First-principles data

BaGe₂O₃ (R32); r²SCAN; ΔEf: -1.8 eV/atom
Pr6Fe13Pb (I4/mcm); r²SCAN; ΔEf: -0.1 eV/atom
intermetallic Nb₁₄RhPt (Cmmm); r²SCAN; ΔEf: -0.2 eV/atom
vanadium cobalt selenide VCo₃Se₄ (P-43m); PBEsol; ΔEf: -0.4 eV/atom